{"compound": "AsS3Y", "space_group": "Ama2, #40", "method": "r²SCAN+rVV10", "electron mass (along b) [m_e]": 0.24, "electron mass (along c) [m_e]": 0.28, "electron mass (along a) [m_e]": 1.2}
{"compound": "high-pressure clinoenstatite (MgO3Si)", "method": "GW (G0W0 from r²SCAN)", "computed least direct gap [eV]": 8.47, "quasiparticle weight at valence top": 0.81, "quasiparticle weight at conduction bottom": 0.87, "experiment": "MgO3Si (enstatite, Pbca): band gap 8.8 eV (300 K, normal-incidence specular reflectance)"}
{"compound": "P42/mnm GeO2(110) on F-43m AlAs(110)", "method": "r²SCAN+rVV10 with HSE06 band edges", "valence offset (film less substrate) [eV]": -2.06, "conduction offset (film less substrate) [eV]": -0.29}
{"compound": "BiMoSb", "space_group": "I4/mmm, #139", "method": "rVV10", "volume [Å³ per atom]": 26.5}
{"compound": "CuInSSe", "space_group": "Cc, #9", "system": "F substituting for Se (F_{Se}), Δμ at the growth limit of lowest defect ΔHf", "method": "r²SCAN with HSE06 band edges", "formation energy with Fermi level in mid gap [eV]": 0.95}
{"compound": "Al2Ca8Si", "space_group": "Immm, #71", "method": "r2SCAN", "volume [Å³ per atom]": 30.7}
{"compound": "AgZn2Ga", "space_group": "R3m", "method": "PBEsol", "computed band gap [eV]": 0.00}
{"compound": "rhombohedral Al4C3", "system": "Ni substituting for Al (Ni_{Al}), 6c site (0, 0, 0.29)", "method": "r²SCAN with HSE06 band edges", "unpaired electrons (charge 0)": 3, "unpaired electrons (charge -1)": 2, "unpaired electrons (charge -2)": 1, "unpaired electrons (charge -3)": 0.00}
{"compound": "Am6TeO12", "space_group": "R-3", "method": "r2SCAN", "energy above hull [meV/atom]": 35, "cohesive energy [eV/atom]": 5.53, "density [g/cm³]": 10.45, "formation energy with spin-orbit coupling [eV/atom]": -2.937}
{"compound": "(210) B2OsW2 surface", "space_group": "Pnnm, #58", "method": "r2SCAN", "surface energy [J/m²]": 2.95}
{"compound": "Ge7Ni16Ta6", "space_group": "Fm-3m, #225", "method": "r2SCAN", "remark": "metallic, and in good metals electrons carry most of the heat", "bulk over shear modulus": 2.21, "longitudinal sound speed [km/s]": 5.62, "transverse sound speed [km/s]": 2.99, "mean sound speed [km/s]": 3.34, "Debye temperature [K]": 428, "minimum lattice thermal conductivity [W/(m K)]": 1.2}
{"compound": "Al3CuP2Se2", "space_group": "P-4m2, #115", "system": "P 2p3/2 level", "method": "HSE06", "binding energy from the valence band top [eV]": 128.12}
{"compound": "Ni2ScZr3", "space_group": "Pmc2_1, #26", "method": "r2SCAN", "states at the Fermi level [per eV per atom]": 0.76}
{"compound": "In7Sc", "space_group": "Fm-3m, #225", "method": "r2SCAN", "field gradient Vzz (Sc) [×10²¹ V/m²]": 0.00}
{"compound": "NbAl3/Si (110)", "method": "r²SCAN with HSE06 band edges", "remark": "this method failed its lab check", "electron barrier [eV]": 0.42, "hole barrier [eV]": 0.70}
{"compound": "Ni2Pd4Sc", "space_group": "Cmmm, #65", "system": "u: 7.0, double counting: fixed, bands: pbesol, kelvin: 600", "method": "PBEsol+DMFT at 600 K with U = 7 eV and a fixed double counting, paramagnetic", "paramagnet's gap by DMFT [eV]": 0.0, "mass enhancement by DMFT": 2.30, "electronic heat capacity coefficient γ by DMFT, per formula unit [mJ/(mol K²)]": 62.3, "paramagnet's largest lasting local moment along one axis by DMFT [μB]": 0.52, "largest instantaneous local moment along one axis by DMFT [μB]": 1.06}
{"compound": "BiScSnO5", "space_group": "P212121", "method": "r²SCAN+rVV10", "magnetic moment [μB per atom]": 0.00}
{"compound": "MnO2", "space_group": "Pbcn, #60", "method": "r²SCAN+U", "Curie Weiss temperature [K]": -63, "experiment": "MnO2 (phase not stated): Curie-Weiss temperature -480 K"}
{"compound": "Gd2HfO5", "space_group": "Cmcm, #63", "method": "r²SCAN shifted to the HSE06 gap", "refractive index at 589 nm (along a)": 1.90, "refractive index at 589 nm (along b)": 1.95, "refractive index at 589 nm (along c)": 1.93}
{"compound": "Sb2Se2Te", "space_group": "Pnma, #62", "method": "r²SCAN+rVV10", "density [g/cm³]": 5.99, "energy above competing phases [meV/atom]": 23, "cohesive energy [eV/atom]": 2.92}
{"compound": "HfNi2Si2", "space_group": "I4/mmm, #139", "method": "optPBE-vdW", "formation energy [eV per atom]": -0.68}
{"compound": "Th2Zn17-type Co17Gd2", "method": "r2SCAN", "log moment slope with log volume": 0.46}
{"compound": "VW", "space_group": "Fd-3m", "method": "HISS", "density of states within about 0.2 eV of the Fermi level [states/eV per atom]": 0.783, "mean Fermi velocity [10⁵ m/s]": 5.822, "energy relative to the Cmmm structure [meV/atom]": 33.45}
{"compound": "Cu2La3Ni", "space_group": "Pnma, #62", "method": "r2SCAN", "states at the Fermi level per eV per atom of its element (La 5d)": 1.24, "states at the Fermi level per eV per atom of its element (La 4f)": 0.11, "states at the Fermi level per eV per atom of its element (Ni 3d)": 0.30, "states at the Fermi level per eV per atom of its element (Cu 3d)": 0.088}
{"compound": "Bi4HfTi4", "space_group": "I4/m, #87", "method": "r2SCAN", "quadrupole coupling size (Ti) [MHz]": 11.0, "highest NQR line (Ti) [MHz]": 2.36, "field gradient Vzz (Bi) [×10²¹ V/m²]": -26.1, "field gradient's asymmetry (Bi)": 0.07, "quadrupole coupling size (Bi) [MHz]": 266, "highest NQR line (Bi) [MHz]": 44.3}
{"compound": "MnNiSi2", "space_group": "P2_1, #4", "method": "r2SCAN", "shear modulus [GPa]": 110, "Young's modulus [GPa]": 276}
{"compound": "O11Pb9Ti", "space_group": "P4, #75", "system": "p-type carriers", "method": "r²SCAN + SOC", "Seebeck coefficient at 300 K (doping 1e+18 per cm³) [μV/K]": 623, "Seebeck coefficient at 300 K (doping 1e+19 per cm³) [μV/K]": 425, "Seebeck coefficient at 300 K (doping 1e+20 per cm³) [μV/K]": 232, "Seebeck coefficient at 300 K (doping 1e+21 per cm³) [μV/K]": 63}
{"compound": "Ba2CuO8PtY2", "space_group": "Pnma, #62", "method": "r²SCAN shifted to the HSE06 gap", "refractive index at 589 nm (along a)": 2.21, "refractive index at 589 nm (along b)": 2.25, "refractive index at 589 nm (along c)": 2.28}
{"compound": "Ca3Ge13Ir4", "space_group": "Pm-3n, #223", "method": "r2SCAN", "elastic constant (C11) [GPa]": 207, "elastic constant (C12) [GPa]": 58.6, "elastic constant (C44) [GPa]": 54.1}
{"compound": "Al2As4Ca3", "space_group": "C2/c, #15", "system": "vanadium substituting for Al, Δμ at the growth limit of lowest defect ΔHf", "method": "r²SCAN with HSE06 band edges", "formation energy with Fermi level at valence band top (charge -4) [eV]": 7.48}
{"compound": "Al3Ni5", "space_group": "Cmmm, #65", "system": "neutral Al monovacancy (V_{Al}), Al-rich growth, Wyckoff site 2b at x = 0.5, y = 0, z = 0", "method": "r2SCAN", "unrelaxed formation energy [eV]": 2.72, "change of net moment [μB]": 0.0}
{"compound": "B8Cd12Ge17O58", "space_group": "P-4, #81", "method": "HSE06+D3", "formation energy [eV per atom]": -1.81}